Values from experiment

When Si3N4 (α, P31c, Z = 4) is measured, the conventional cell volume is 293.1 Å³.
Researchers measured Gd (hexagonal, P63/mmc, 2 atoms per cell) and found that its conventional cell volume is 66.32 Å³.